First-principles data

crystal & space group & functional & result \\
\hline
AgAuCaSr & No. 216 & LDA & cell volume V (16 atoms) 387.9 Å³; volume per atom 24.24 Å³ \\
AgSn & R-3m & revTPSS & volume of the unit cell (hexagonal axes, 6 atoms) 125.5 Å³ \\
SnZnCdO$_{4}$ & No. 74 & PBEsol & cell volume (28 atoms) 359.0 Å³ \\
Co$_{3}$Se$_{4}$ (tricobalt tetraselenide) & No. 12 & MACE-MPA-0 (machine-learned potential) & volume of the unit cell (Z = 2) 229.1 Å³; volume per atom 16.37 Å³ \\
ScInB$_{2}$N$_{4}$ & No. 156 & vdW-DF & cell volume 86.56 Å³; number of formula units Z 1 \\
Ag$_{7}$Ni & No. 225 & LDA & cell volume V 489.5 Å³; number of atoms in the cell 32 \\
TaNbPd6 & P-6m2 & LDA & volume of the unit cell 117.4 Å³; number of formula units Z 1; volume per atom 14.68 Å³ \\
SiC$_{7}$ & No. 215 & PET-OMAD-S (machine-learned potential) & volume of the unit cell 54.39 Å³; number of formula units Z 1 \\
ZrLaF$_{7}$ & No. 12 & r2SCAN+rVV10 & unit-cell volume 504.0 Å³; number of formula units Z 4 \\
Ga$_{2}$Zn$_{8}$Ni & No. 12 & r²SCAN & volume of the unit cell (Z = 2) 330.7 Å³; volume per atom 15.03 Å³ \\
ZnMn$_{2}$As$_{2}$ & No. 164 & BEEF-vdW & unit cell volume (5 atoms) 87.20 Å³ \\
KNaAg2(CO3)2 & P1 & r²SCAN & volume of the unit cell 162.2 Å³; number of atoms in the cell 12 \\
ZnCu$_{2}$Rh$_{2}$ & No. 166 & HSE06 & volume of the conventional unit cell (hexagonal axes) 196.4 Å³; number of atoms in the cell 15 \\
SnPbSrF$_{6}$ & No. 129 & r2SCAN+rVV10 & cell volume (Z = 2) 283.7 Å³; volume per atom 15.76 Å³ \\
B$_{7}$N$_{6}$Sb & No. 119 & GFN1-xTB (tight binding) & unit-cell volume (28 atoms) 208.1 Å³ \\
Ga$_{3}$CuP$_{2}$Se$_{2}$ & No. 115 & r²SCAN & cell volume 168.1 Å³; number of atoms in the cell 8 \\
B-Nb2O5 & C2/c & r²SCAN & unit cell volume (Z = 4) 338.0 Å³; volume per atom 12.07 Å³ \\
TlBiHf$_{2}$B$_{4}$O$_{12}$ & No. 148 & r²SCAN & conventional cell volume (hexagonal axes, 60 atoms) 765.6 Å³ \\
GaIn & No. 12 & PBEsol & unit cell volume 88.65 Å³; number of formula units Z 2 \\
NiAs-type PtSn & P63/mmc & RPBE & cell volume 85.28 Å³; number of atoms in the cell 4 \\
In$_{3}$CuPb$_{2}$Se$_{7}$ & No. 8 & r²SCAN & unit cell volume (26 atoms) 666.1 Å³ \\
CuYSTe & No. 14 & r²SCAN & unit-cell volume 347.8 Å³; number of formula units Z 4 \\
Ba3BiN & P63/mmc & r2SCAN+rVV10 & unit-cell volume 334.9 Å³; number of atoms in the cell 10 \\
Fe$_{2}$CaSe$_{4}$ & No. 125 & r²SCAN & cell volume (14 atoms) 342.9 Å³ \\